Calculated properties

GaSiSe (R-3m, No. 166)
functional: r2SCAN+rVV10
total magnetic moment: 0.00 μB per formula unit

Ac3GeSe2 (Immm)
functional: DFT-r2SCAN
magnetic moment: 0.00 μB per formula unit

chromic anhydride (P-1, No. 2)
functional: r2SCAN+rVV10
net magnetic moment per formula unit: 0.00 μB

Hf3BeN (Cmcm, No. 63)
functional: DFT-r2SCAN
magnetic moment per formula unit: 0.00 μB

TcAl2 (P6_422, No. 181)
functional: DFT-r2SCAN
magnetic moment per formula unit: 0.00 μB

PrVO3 (Pm-3m)
functional: DFT-PBEsol
remark: another spin order may be lower
net magnetic moment per formula unit: 2.57 μB

La2CuRuO6 (C2/m, No. 12)
functional: DFT-r2SCAN
magnetic moment per formula unit: 3.0 μB

BiCu2O4 (I4_1/a, No. 88)
functional: r2SCAN+rVV10
net magnetic moment per formula unit: 0.00 μB

MgBeSi (P4/nmm)
functional: DFT-r2SCAN
net moment: 0.00 μB/formula unit

Cr3S4-type FeTi2S4 (C2/m)
functional: DFT-PBE
net magnetic moment per formula unit: 2.25 μB

L12 PrPt3 (Pm-3m, No. 221)
functional: DFT-PBEsol
remark: other calculations of this phase find no net moment
total magnetic moment: 1.47 μB/formula unit

Na4Mn3Sb2O10 (P-1, No. 2)
functional: r2SCAN+U
remark: the magnetic order is undecided
total magnetic moment per formula unit: 5.00 μB

Li3Ga3VO8 (C2/m, No. 12)
functional: PBE+U
remark: another spin order may be lower
total magnetic moment: 1.01 μB/formula unit

MnIrCoGe (F-43m, No. 216)
functional: DFT (LDA)
net magnetic moment: 4.97 μB per formula unit

Ba3Ga2O6 (Ccce)
functional: DFT-r2SCAN
magnetic moment: 0.00 μB/formula unit

Mn3Sc4Cr2O12 (I4_1/amd, No. 141)
functional: DFT-r2SCAN
net moment per formula unit: 9.00 μB

Zr3AsN3 (C2/m, No. 12)
functional: DFT-r2SCAN
net magnetic moment per formula unit: 0.00 μB

CoPt2Ni (Cmmm, No. 65)
functional: DFT-PBE
total magnetic moment: 3.47 μB per formula unit

platinum(IV) fluoride (Fdd2, No. 43)
functional: r2SCAN+rVV10
total magnetic moment: 0.00 μB/formula unit

MnI2·2H2O (C2/m, No. 12)
functional: r2SCAN+U+rVV10
total spin moment: 0.00 μB/formula unit

Hg2CdSe2S (Cmc21)
functional: r2SCAN+rVV10
total magnetic moment: 0.00 μB per formula unit

CuSc2O3(TeO3) (Pca2_1, No. 29)
functional: r2SCAN+rVV10
remark: the magnetic order is undecided
magnetic moment per formula unit: 1.0 μB

TaNb3C4 (Cmmm)
functional: DFT-r2SCAN
magnetic moment: 0.00 μB/formula unit

Cu2CdSiS4 (I-42m)
functional: r2SCAN+rVV10
net moment: 0.00 μB per formula unit